DFT results

CeRh3B2 (P6/mmm)
functional: DFT-PBE
largest atomic moment: 0.63 μB
magnetisation: 0.10 T
size of the spin polarisation at Fermi level: 44 %
lead of parallel spins over the best other order: 2 meV per magnetic atom
expt.: ordered moment = 0.56 μB (for Ce, polarized neutron diffraction), saturation moment per atom = 0.0617 μB (magnetization)

In2TeSe (Cm), 2D sheet, 1-layer slab
functional: PBE+D3(BJ)
cleavage energy: 0.3 J/m2